DFT results

monoclinic V$_2$O$_5$ (vanadium pentoxide) in P2$_1$/m, monoclinic, spin-restricted / r²SCAN+U+rVV10 / shear modulus: 34.5 GPa / Young's modulus: 86.5 GPa